{"formula": "CdAlAsSe", "sg": "R3m", "case": "Si on Al's site", "xc": "DD-RSH-CAM", "charge-state transition level (0/+1) referenced to the VBM [eV]": 2.32, "charge-state transition level (0/+1) under the CBM [eV]": 0.02}
{"formula": "chalcopyrite CdSiAs2", "case": "H at an interstitial site (H_{i})", "xc": "DD-RSH-CAM", "charge-state transition level (-1/+1) referenced to the VBM [eV]": 0.97, "charge-state transition level (-1/+1) under the CBM [eV]": 0.54}
{"formula": "Hf3TiO8", "sg": "I-42m, no. 121", "case": "Al substitutional on Ti (AlTi)", "xc": "hybrid DFT (HSE06)", "charge-state transition level (+1/+3) referenced to the VBM [eV]": 0.99, "charge-state transition level (+1/+3) under the CBM [eV]": 4.17, "charge-state transition level (-1/+1) referenced to the VBM [eV]": 1.09, "charge-state transition level (-1/+1) under the CBM [eV]": 4.07}
{"formula": "h-BN", "sg": "P63/mmc", "case": "Be on B's site next to Be on B's site", "xc": "hybrid DFT (HSE06)", "charge-state transition level (0/+1) referenced to the VBM [eV]": 0.02, "charge-state transition level (0/+1) under the CBM [eV]": 5.53, "charge-state transition level (-1/0) referenced to the VBM [eV]": 0.93, "charge-state transition level (-1/0) under the CBM [eV]": 4.63, "charge-state transition level (-2/-1) referenced to the VBM [eV]": 2.27, "charge-state transition level (-2/-1) under the CBM [eV]": 3.28}
{"formula": "KMgP3O9", "sg": "P-6c2", "case": "interstitial K", "xc": "hybrid DFT (HSE06)", "remark": "further charges may be stable", "charge-state transition level (0/+1) referenced to the VBM [eV]": 5.97, "charge-state transition level (0/+1) under the CBM [eV]": 1.05}
{"formula": "Ca3Ga2N4", "sg": "C2/c, no. 15", "case": "Ga self-interstitial (Ga_{i})", "xc": "r2SCAN with HSE06 band edges", "charge-state transition level (+1/+3) referenced to the VBM [eV]": 1.91, "charge-state transition level (+1/+3) under the CBM [eV]": 1.28, "charge-state transition level (-1/+1) referenced to the VBM [eV]": 2.32, "charge-state transition level (-1/+1) under the CBM [eV]": 0.86, "charge-state transition level (-2/-1) referenced to the VBM [eV]": 2.42, "charge-state transition level (-2/-1) under the CBM [eV]": 0.76}
{"formula": "ZrS2", "sg": "R-3m", "case": "Er on Zr's site", "xc": "r2SCAN+rVV10 with HSE06 band edges", "remark": "4f levels left out", "charge-state transition level (-1/0) referenced to the VBM [eV]": 0.02, "charge-state transition level (-1/0) under the CBM [eV]": 1.61}
{"formula": "CdZn4O5", "sg": "I-4m2, no. 119", "case": "Cl substitutional on O (ClO), site 4f at 0 0.5 0.06", "xc": "r2SCAN with HSE06 band edges", "remark": "further charges may be stable", "charge-state transition level (0/+1) referenced to the VBM [eV]": 1.86, "charge-state transition level (0/+1) under the CBM [eV]": 0.02}